DFT results

monoclinic copper vanadium oxide Cu$_2$V$_2$O$_7$ in C2/m by DFT-r2SCAN -> elastic constant C$_{46}$ 16.6 GPa
rhombohedral copper oxide Cu$_3$O$_2$ in R$\bar{3}$m by DFT-r2SCAN -> elastic constant C$_{11}$ 86.8 GPa, elastic constant C$_{12}$ 66.9 GPa, elastic constant C$_{13}$ 34.0 GPa, elastic constant C$_{33}$ 74.6 GPa, elastic constant C$_{44}$ 9.8 GPa, elastic constant C$_{14}$ 0.4 GPa
cubic Ce-V-Al compound CeV$_2$Al$_{20}$ in Fd$\bar{3}$m by DFT-r2SCAN -> elastic constant C$_{11}$ 187 GPa, elastic constant C$_{12}$ 59.5 GPa, elastic constant C$_{44}$ 79.1 GPa
CeGaO₃ in Pnma by r2SCAN+U -> elastic constant C$_{11}$ 273 GPa, elastic constant C$_{12}$ 121 GPa, elastic constant C$_{13}$ 115 GPa, elastic constant C$_{22}$ 284 GPa, elastic constant C$_{23}$ 149 GPa, elastic constant C$_{33}$ 319 GPa
Sr₂Mn₂Si₂C in C2/m by DFT-r2SCAN -> elastic constant C$_{44}$ 66.2 GPa, elastic constant C$_{55}$ 46.8 GPa, elastic constant C$_{66}$ 53.2 GPa, elastic constant C$_{15}$ 4.0 GPa, elastic constant C$_{25}$ 0.1 GPa, elastic constant C$_{35}$ -21.1 GPa
monoclinic iron germanide Fe$_5$Ge$_2$ in C2/m by DFT-r2SCAN -> elastic constant C$_{44}$ 97.1 GPa, elastic constant C$_{55}$ 65.0 GPa, elastic constant C$_{66}$ 101 GPa, elastic constant C$_{15}$ -4.7 GPa, elastic constant C$_{25}$ -0.7 GPa, elastic constant C$_{35}$ -29.4 GPa
monoclinic AgAlSeTe in Cc by r2SCAN+rVV10 and r2SCAN -> elastic constant C$_{11}$ 82.7 GPa, elastic constant C$_{12}$ 36.3 GPa, elastic constant C$_{13}$ 48.7 GPa, elastic constant C$_{22}$ 83.1 GPa, elastic constant C$_{23}$ 48.8 GPa, elastic constant C$_{33}$ 65.6 GPa
gamma-CuMoO$_4$ by DFT-r2SCAN -> elastic constant C$_{24}$ 23.2 GPa, elastic constant C$_{25}$ 3.5 GPa, elastic constant C$_{26}$ 1.8 GPa, elastic constant C$_{34}$ 61.3 GPa, elastic constant C$_{35}$ 12.7 GPa, elastic constant C$_{36}$ 9.1 GPa
monoclinic potassium copper selenide KCu$_3$Se$_2$ in C2/m by DFT-r2SCAN -> elastic constant C$_{11}$ 92.8 GPa, elastic constant C$_{12}$ 20.8 GPa, elastic constant C$_{13}$ 28.4 GPa, elastic constant C$_{22}$ 92.9 GPa, elastic constant C$_{23}$ 27.4 GPa, elastic constant C$_{33}$ 58.5 GPa
orthorhombic Sr-Ca-Zn-Bi compound SrCaZnBi$_2$ in Cmc2$_1$ by r2SCAN+rVV10 and r2SCAN -> elastic constant C$_{44}$ 15.2 GPa, elastic constant C$_{55}$ 28.3 GPa, elastic constant C$_{66}$ 38.6 GPa
triclinic B$_2$Co$_2$O$_5$ in P$\bar{1}$ by r2SCAN+U -> elastic constant C$_{44}$ 63.4 GPa, elastic constant C$_{55}$ 47.2 GPa, elastic constant C$_{66}$ 44.3 GPa, elastic constant C$_{14}$ -1.6 GPa, elastic constant C$_{15}$ 13.7 GPa, elastic constant C$_{16}$ -8.3 GPa
monoclinic strontium aluminum chloride SrAl$_2$Cl$_8$ in P2/c by r2SCAN+rVV10 -> elastic constant C$_{11}$ 15.5 GPa, elastic constant C$_{12}$ 5.9 GPa, elastic constant C$_{13}$ 11.4 GPa, elastic constant C$_{22}$ 41.9 GPa, elastic constant C$_{23}$ 14.3 GPa, elastic constant C$_{33}$ 34.4 GPa
Ba2HfSe4 in P21/m by r2SCAN+rVV10 -> elastic constant C$_{44}$ 13.0 GPa, elastic constant C$_{55}$ 21.6 GPa, elastic constant C$_{66}$ 4.6 GPa, elastic constant C$_{15}$ -12.2 GPa, elastic constant C$_{25}$ -1.3 GPa, elastic constant C$_{35}$ 6.6 GPa
triclinic Mn-Fe-Ga compound MnFe$_4$Ga in P$\bar{1}$ by DFT-r2SCAN -> elastic constant C$_{45}$ -12.8 GPa, elastic constant C$_{46}$ 4.1 GPa, elastic constant C$_{56}$ 13.0 GPa
hexagonal zirconium cobalt antimonide Zr$_5$CoSb$_3$ in P6$_3$/mcm by DFT-r2SCAN -> elastic constant C$_{11}$ 227 GPa, elastic constant C$_{12}$ 83.5 GPa, elastic constant C$_{13}$ 59.9 GPa, elastic constant C$_{33}$ 242 GPa, elastic constant C$_{44}$ 62.8 GPa
TiVMn in Imma by DFT-r2SCAN -> elastic constant C$_{11}$ 224 GPa, elastic constant C$_{12}$ 45.9 GPa, elastic constant C$_{13}$ 33.9 GPa, elastic constant C$_{22}$ 237 GPa, elastic constant C$_{23}$ 91.0 GPa, elastic constant C$_{33}$ 196 GPa
monoclinic C$_4$H$_9$ClO$_2$S in P2$_1$/c by r2SCAN+rVV10 -> elastic constant C$_{46}$ -2.0 GPa
orthorhombic lead titanium oxide Pb$_{15}$TiO$_{17}$ in Pmm2 by r2SCAN+rVV10 -> elastic constant C$_{44}$ 25.6 GPa, elastic constant C$_{55}$ 24.3 GPa, elastic constant C$_{66}$ 64.4 GPa
monoclinic As$_3$SbTe$_6$ in P2$_1$/m by r2SCAN+rVV10 -> elastic constant C$_{11}$ 38.0 GPa, elastic constant C$_{12}$ 18.6 GPa, elastic constant C$_{13}$ 20.5 GPa, elastic constant C$_{22}$ 75.4 GPa, elastic constant C$_{23}$ 12.5 GPa, elastic constant C$_{33}$ 25.8 GPa
Ca2GaRhO5 in Cmc21 by DFT-r2SCAN -> elastic constant C$_{11}$ 279 GPa, elastic constant C$_{12}$ 81.6 GPa, elastic constant C$_{13}$ 52.6 GPa, elastic constant C$_{22}$ 333 GPa, elastic constant C$_{23}$ 97.4 GPa, elastic constant C$_{33}$ 114 GPa
monoclinic cobalt gold fluoride CoAu$_2$F$_8$ in P2$_1$/c by r2SCAN+U -> elastic constant C$_{11}$ 61.7 GPa, elastic constant C$_{12}$ 14.8 GPa, elastic constant C$_{13}$ 24.1 GPa, elastic constant C$_{22}$ 34.4 GPa, elastic constant C$_{23}$ 15.4 GPa, elastic constant C$_{33}$ 48.2 GPa
Ba2AuZrS5 in Cmc21 by r2SCAN+rVV10 -> elastic constant C$_{11}$ 113 GPa, elastic constant C$_{12}$ 32.4 GPa, elastic constant C$_{13}$ 40.2 GPa, elastic constant C$_{22}$ 50.8 GPa, elastic constant C$_{23}$ 40.8 GPa, elastic constant C$_{33}$ 83.9 GPa
orthorhombic Ca-Ni-Cu compound Ca$_3$Ni$_3$Cu in Cmcm by DFT-r2SCAN -> elastic constant C$_{11}$ 108 GPa, elastic constant C$_{12}$ 41.4 GPa, elastic constant C$_{13}$ 48.9 GPa, elastic constant C$_{22}$ 87.9 GPa, elastic constant C$_{23}$ 46.6 GPa, elastic constant C$_{33}$ 103 GPa
triclinic Ag$_2$AsPSe$_4$ in P1 by r2SCAN+rVV10 -> elastic constant C$_{44}$ 16.2 GPa, elastic constant C$_{55}$ 18.5 GPa, elastic constant C$_{66}$ 8.3 GPa, elastic constant C$_{14}$ 2.6 GPa, elastic constant C$_{15}$ 2.0 GPa, elastic constant C$_{16}$ -2.7 GPa
orthorhombic chromium palladium boride Cr$_3$PdB$_3$ in Cmcm by DFT-r2SCAN -> elastic constant C$_{44}$ 149 GPa, elastic constant C$_{55}$ 188 GPa, elastic constant C$_{66}$ 168 GPa
Sc2Ir2Zn in Immm by DFT-r2SCAN -> elastic constant C$_{44}$ 22.6 GPa, elastic constant C$_{55}$ 46.5 GPa, elastic constant C$_{66}$ 38.1 GPa
monoclinic nickel manganese selenide NiMn$_2$Se$_3$ in P2$_1$/m by r2SCAN+rVV10 -> elastic constant C$_{11}$ 53.2 GPa, elastic constant C$_{12}$ 22.0 GPa, elastic constant C$_{13}$ 21.4 GPa, elastic constant C$_{22}$ 107 GPa, elastic constant C$_{23}$ 22.4 GPa, elastic constant C$_{33}$ 92.9 GPa
monoclinic barium yttrium gallium oxide Ba$_2$YGaO$_5$ in P2$_1$/c by DFT-r2SCAN -> elastic constant C$_{11}$ 134 GPa, elastic constant C$_{12}$ 43.9 GPa, elastic constant C$_{13}$ 55.6 GPa, elastic constant C$_{22}$ 184 GPa, elastic constant C$_{23}$ 60.3 GPa, elastic constant C$_{33}$ 153 GPa
orthorhombic palladium zinc antimonide Pd$_8$ZnSb$_2$ in Immm by DFT-r2SCAN -> elastic constant C$_{44}$ 62.1 GPa, elastic constant C$_{55}$ 58.4 GPa, elastic constant C$_{66}$ 57.8 GPa
CaC2O4·3H2O in P-1 by r2SCAN+rVV10 -> elastic constant C$_{24}$ -10.3 GPa, elastic constant C$_{25}$ 3.8 GPa, elastic constant C$_{26}$ -4.9 GPa, elastic constant C$_{34}$ -4.6 GPa, elastic constant C$_{35}$ 13.8 GPa, elastic constant C$_{36}$ -4.7 GPa
orthorhombic Sc-Co-Ru compound Sc$_3$CoRu$_2$ in Cmmm by DFT-r2SCAN -> elastic constant C$_{11}$ 208 GPa, elastic constant C$_{12}$ 110 GPa, elastic constant C$_{13}$ 75.5 GPa, elastic constant C$_{22}$ 206 GPa, elastic constant C$_{23}$ 71.4 GPa, elastic constant C$_{33}$ 243 GPa
TbFe(CN)6·4H2O in Cmcm by r2SCAN+rVV10 -> elastic constant C$_{11}$ 63.3 GPa, elastic constant C$_{12}$ 25.7 GPa, elastic constant C$_{13}$ 36.6 GPa, elastic constant C$_{22}$ 48.6 GPa, elastic constant C$_{23}$ 31.9 GPa, elastic constant C$_{33}$ 59.2 GPa